| Compound | Space group | Method | Result |
|---|---|---|---|
| Hg2O | Pn-3m | PET-MAD-S 1.6 (machine-learned potential) | unit-cell volume (Z = 2) 134.9 Å³; volume per atom 22.49 Å³ |
| CuBaSe2 | P4/nmm, #129 | r2SCAN+rVV10 | unit-cell volume (8 atoms) 200.8 Å³ |
| half-Heusler BiNiMg | - | DFT (r2SCAN) | cell volume V (Z = 4) 238.3 Å³ |
| Pd3S | Cmcm, #63 | r2SCAN+rVV10 | unit cell volume 248.0 Å³; number of formula units Z 4 |
| GaPdLu | Pnma, #62 | DFT (r2SCAN) | volume of the conventional unit cell (Z = 4) 223.3 Å³; volume per atom 18.61 Å³ |
| Be3HgS3Se | P3m1, #156 | MACE-MPA-0 (machine-learned potential) | volume of the conventional unit cell (Z = 1) 144.1 Å³ |
| Rb2ZrBr3Cl3 | Fmm2 | DFT (LDA) | conventional cell volume (Z = 4) 1011 Å³ |
| alpha-SnCsBr3 | - | PET-MAD-S 1.6 (machine-learned potential) | unit cell volume 197.6 Å³; number of formula units Z 1; volume per atom 39.51 Å³ |
| AlLu3O6 | Cmc21, #36 | hybrid DFT (HSE06) | volume of the unit cell 496.4 Å³; number of formula units Z 4 |
| Mo6GeSi2 | P-62m | DFT (LDA) | volume of the unit cell (9 atoms) 128.8 Å³ |
| Mg2Zr3 | R-3m, #166 | MACE-MPA-0 (machine-learned potential) | cell volume V (hexagonal axes, Z = 3) 335.0 Å³ |
| Th2YbGdSi8 | P6/mmm, #191 | DFT (r2SCAN) | volume of the unit cell 234.4 Å³; number of formula units Z 1 |